compound	space group	method	remark	result
rhombohedral W5Ta2	R-3m	EAM (force field)	-	unit cell volume (hexagonal axes) 343.8 Å³; number of atoms in the cell 21
Sr2BiNbO6	Amm2	r2SCAN	-	unit cell volume 460.9 Å³; number of formula units Z 2
tetragonal HfCr2CN2	I4/mmm	MACE-MPA-0 (machine-learned potential)	not the ground state	unit cell volume 121.4 Å³; number of atoms in the cell 12
CuInS2	P1	MACE-MPA-0 (machine-learned potential)	-	unit cell volume (Z = 4) 350.9 Å³; volume per atom 21.93 Å³
tetragonal Ga2TiMg	P4/mmm	WC	-	unit cell volume 64.78 Å³; number of atoms in the cell 4
orthorhombic AlIn4As4Sb	Imm2	PBEsol	-	unit cell volume 564.9 Å³; number of atoms in the cell 20; volume per atom 28.24 Å³
half-Heusler PtTiGe	F-43m	PET-OMAD-S (machine-learned potential)	-	unit cell volume (Z = 4) 207.2 Å³
tetragonal Zn5AuPd	P4/mmm	r2SCAN	-	unit cell volume 110.6 Å³; number of formula units Z 1
tetragonal ScInN2	I-42d	LDA	-	unit cell volume 232.4 Å³; number of formula units Z 4; volume per atom 14.52 Å³
hexagonal Co3Ti3Ge2Si	P-6	PET-OMat-S (machine-learned potential)	-	unit cell volume 121.7 Å³; number of formula units Z 1
cubic Ni6FeSi	Fm-3m	r2SCAN	-	unit cell volume (Z = 4) 340.8 Å³
tetragonal strontium hexafluorophosphate	P-4m2	r2SCAN+rVV10	-	unit cell volume 204.1 Å³; number of formula units Z 1; volume per atom 13.61 Å³
zincblende silicon carbide	-	r2SCAN+D4	-	unit cell volume 82.12 Å³; number of formula units Z 4; volume per atom 10.26 Å³
TiCoBi	F-43m	r2SCAN+rVV10	-	unit cell volume 212.4 Å³; number of formula units Z 4
monoclinic ZnCaP	C2/m	PET-OMat-S (machine-learned potential)	-	unit cell volume 258.3 Å³; number of atoms in the cell 12
orthorhombic Sc5AsSe4	Immm	HSE06	-	unit cell volume (Z = 2) 403.2 Å³